Computed values

compound & symmetry & system & method & remark & result \\
\hline
orthorhombic Ti$_2$BaO$_5$ & Pnma & self-localized hole & r²SCAN & - & polaron binding energy 0.64 eV; energy level above the valence band maximum 2.02 eV; structural distortion energy ΔE$_{dist}$ 1.38 eV \\
monoclinic WYN$_3$ & P2$_1$/m & self-localized hole & r²SCAN & - & polaron binding energy 0.14 eV; energy level above the valence band maximum 0.60 eV; structural distortion energy ΔE$_{dist}$ 0.46 eV \\
monoclinic CuBaSi$_2$P$_3$ & P2$_1$/m & self-localized hole & r²SCAN & no self-trapped carrier was found & polaron binding energy 0.00 eV \\
Be5Te3Se2 & I-4m2 & self-trapped electron & r²SCAN & no self-trapped carrier was found & polaron binding energy 0.00 eV \\
strontianite (SrCO3) & Pnma & self-trapped electron & r²SCAN & - & polaron binding energy 1.21 eV; trap level below the conduction band edge 3.71 eV; structural distortion energy ΔE$_{dist}$ 2.50 eV; migration barrier 0.94 eV \\
antiperovskite BiMg$_3$N & - & self-localized hole & r²SCAN & no self-trapped carrier was found & polaron binding energy 0.00 eV \\
orthorhombic CaC$_2$O$_4$ & Pmna & self-localized hole & r²SCAN & - & polaron binding energy 1.29 eV; energy level above the valence band maximum 3.25 eV; structural distortion energy ΔE$_{dist}$ 1.96 eV \\
monoclinic PdP$_2$ & C2/c & electron trapped by its own lattice distortion & r²SCAN & no self-trapped carrier was found & polaron binding energy 0.00 eV \\